Calculated properties

PBEsol gives the (10-10) surface plane of TiWP2 (#164) (film thickness 11.0 Å) an electronic density of states near the Fermi level (within about 0.2 eV) of 0.734 states/eV per atom. r2SCAN gives Ba2AuSi (#160) an electronic density of states near the Fermi level (within about 0.2 eV) of 0.646 states/eV per atom, an average Fermi velocity of 3.324 10⁵ m/s, an unscreened plasma energy averaged over polarisation directions of 2.424 eV, a Drude plasma frequency for light polarized in the basal plane of 2.822 eV, a Drude plasma energy ħω_p along the c axis of 1.305 eV and a ρ0 × λ (∥ c) of 95.40 10⁻¹⁶ Ω m². PBEsol gives Ti4GeSi (#97) an electronic density of states near the Fermi level (within about 0.2 eV) of 0.517 states/eV per atom, a Voigt–Reuss–Hill shear modulus of 102.0 GPa, a Young's modulus (Voigt–Reuss–Hill average) of 247.5 GPa, a second-order elastic constant C11 of 245.4 GPa, a second-order elastic constant C12 of 98.21 GPa and a second-order elastic constant C13 of 80.45 GPa. vdW-DF2 predicts that the (110) surface plane of Mg4Cu5Zn (#123) (film thickness 6.5 Å) (remark: doubtful) has an electronic density of states near the Fermi level (within about 0.2 eV) of 0.315 states/eV per atom. HISS predicts that V2CO (#194) has an electronic density of states near the Fermi level (within about 0.2 eV) of 0.286 states/eV per atom. vdW-DF-cx predicts that Cr3Mn4 (#139) has an electronic density of states near the Fermi level (within about 0.2 eV) of 1.307 states/eV per atom. PBEsol gives Sc2Ru3Ir (#166) an electronic density of states near the Fermi level (within about 0.2 eV) of 0.881 states/eV per atom, a Voigt–Reuss–Hill shear modulus of 67.88 GPa, a Young's modulus (Voigt–Reuss–Hill average) of 184.3 GPa, a second-order elastic constant C11 of 314.0 GPa, a second-order elastic constant C12 of 179.8 GPa and a second-order elastic constant C13 of 159.8 GPa. r²SCAN+SOC gives La3Te2S (P-3m1) (at 4 GPa) an electronic density of states near the Fermi level (within about 0.2 eV) of 0.626 states/eV per atom.